| Crystal | Space group | Method | Remark | Result |
|---|---|---|---|---|
| IrNbS | Pmn21, No. 31 | DFT (PBE) | - | volume of the conventional unit cell (Z = 2) 110.6 Å³ |
| rock-salt europium selenide | Fm-3m, No. 225 | HSE06+D3 | - | unit-cell volume (8 atoms) 225.6 Å³; volume per atom 28.20 Å³ |
| Fr2Rb2OBr2 | I4/mmm, No. 139 | r2SCAN+rVV10 | - | unit cell volume 540.7 Å³; number of formula units Z 2 |
| Hf7Sn3O20 | Pc, No. 7 | r2SCANh | - | unit cell volume (Z = 2) 694.2 Å³ |
| ordered Ta0.5Nb0.5P | P-6, No. 174 | DFT (PBEsol) | - | unit cell volume (12 atoms) 211.4 Å³ |
| Fr2ZnF4 | I4/mmm, No. 139 | r2SCAN meta-GGA | - | volume of the conventional unit cell 279.5 Å³; number of atoms in the cell 14 |
| Ba2Mn4PbGe3 | Amm2, No. 38 | PET-OMat-S (machine-learned potential) | doubtful: it relaxed to a cell whose proportions differ from the given one's by over 8% | cell volume V 483.9 Å³; number of atoms in the cell 20 |
| VHP2O7 | P21, No. 4 | r2SCAN+U | - | unit cell volume 259.2 Å³; number of atoms in the cell 22 |
| Ba2CaBi2 | P-3m1, No. 164 | PET-OMAD-S (machine-learned potential) | - | conventional cell volume (Z = 1) 208.4 Å³ |
| Cs2LiSbCl6 | Fm-3m, No. 225 | r2SCANh | - | unit-cell volume (40 atoms) 1152 Å³; volume per atom 28.79 Å³ |
| MgCd4S3Te2 | I-4m2 | r2SCAN+D3(BJ)-ATM | - | unit cell volume (20 atoms) 566.9 Å³ |
| KNaPo | P4/nmm | r2SCAN meta-GGA | - | conventional cell volume 224.2 Å³; number of formula units Z 2 |
| Ca2Au2Pb | P4/mbm, No. 127 | PET-MAD-S 1.6 (machine-learned potential) | - | cell volume 253.9 Å³; number of formula units Z 2 |
| Fe4Co6Mn5Ni | Fmmm, No. 69 | PET-OMat-S (machine-learned potential) | - | conventional cell volume 700.9 Å³; number of formula units Z 4 |
| GePbC2 | P3m1 | DFT-LDA | - | conventional cell volume 57.02 Å³; number of atoms in the cell 4 |
| FeNi2 | I4/mmm, No. 139 | SevenNet-0 (machine-learned potential) | - | volume of the unit cell 64.36 Å³; number of atoms in the cell 6 |
| AgInSn3 | C2/m, No. 12 | PET-MAD-S 1.6 (machine-learned potential) | - | unit cell volume (Z = 4) 522.9 Å³ |
| TlPa2O6 | P-3m1, No. 164 | r2SCAN+rVV10 | - | volume of the unit cell (Z = 2) 257.2 Å³ |
| In2NAs | R3m, No. 160 | MACE-MPA-0 (machine-learned potential) | - | unit cell volume (hexagonal axes, Z = 6) 536.2 Å³; volume per atom 22.34 Å³ |
| Ti3TaP4 | R3m, No. 160 | r2SCAN meta-GGA | - | cell volume (hexagonal axes) 375.4 Å³; number of atoms in the cell 24 |
| Ga2Se5 | C2/c | HSE06+D3 | - | volume of the unit cell 1993 Å³; number of formula units Z 12 |
| MgLi2SiSe4 | I-42m, No. 121 | DFT (PBEsol) | - | unit-cell volume 369.6 Å³; number of atoms in the cell 16; volume per atom 23.10 Å³ |
| BaIn2O4 | P21/m, No. 11 | HSE06 hybrid DFT | - | unit cell volume 219.1 Å³; number of atoms in the cell 14 |
| Nb3MoS8 | R3m | GFN1-xTB (tight binding) | doubtful: it relaxed to a cell whose proportions differ from the given one's by over 8% | cell volume (hexagonal axes) 582.1 Å³; number of formula units Z 3 |